C<sub>6</sub>H<sub>12</sub>N<sub>6</sub>O<sub>8</sub>Pt (space group No. 14)
functional: r2SCAN+rVV10
shortest N–H bond length: 1.01 Å
shortest C–O bond length: 1.22 Å
shortest C–N bond length: 1.33 Å
shortest Pt–O bond length: 2.01 Å

Fe1 Mn1 O6 Si2 (space group No. 15)
functional: r2SCAN+U
shortest Si–O bond length: 1.61 Å
shortest Fe–O bond length: 1.96 Å
shortest Mn–O bond length: 2.13 Å

KGdCuS3 (space group Cmcm)
functional: r2SCAN
shortest Cu–S bond length: 2.28 Å
shortest Gd–S bond length: 2.75 Å
shortest K–S bond length: 3.28 Å

In5 Pd6 Y1 (space group No. 65)
functional: r2SCAN
shortest Pd–In bond length: 2.78 Å
shortest Y–Pd bond length: 2.91 Å

Ca2 Ga1 In1 (space group No. 123)
functional: r2SCAN
shortest Ca–Ga bond length: 3.17 Å
shortest Ca–In bond length: 3.32 Å

BaSn2O3 (space group C2/c)
functional: r2SCAN
shortest Sn–O bond length: 2.05 Å
shortest Ba–O bond length: 2.64 Å

Cu5 Ge2 Sr1 (space group No. 71)
functional: r2SCAN
shortest Cu–Ge bond length: 2.34 Å
Cu–Cu nearest-neighbor distance: 2.39 Å
shortest Sr–Ge bond length: 3.12 Å

Ca3 Pt1 Sr1 (space group No. 8)
functional: r2SCAN
shortest Ca–Pt bond length: 2.94 Å
shortest Sr–Pt bond length: 3.07 Å